DFT results

## Sm2(CN2)3 (C2/m)
optB86b-vdW results
volume of the conventional unit cell (Z = 2): 296.8 Å³

## tetragonal ZnCuCa₄ (P4/mmm)
LDA results
unit cell volume: 159.8 Å³
number of formula units Z: 1

## Pt2Mo-type Ni₂Mo
GGA-PBEsol results
volume of the unit cell (6 atoms): 71.29 Å³

## orthorhombic AgNa₂AsS₄ (Pmn2₁)
GGA-PBEsol results
unit-cell volume (16 atoms): 389.6 Å³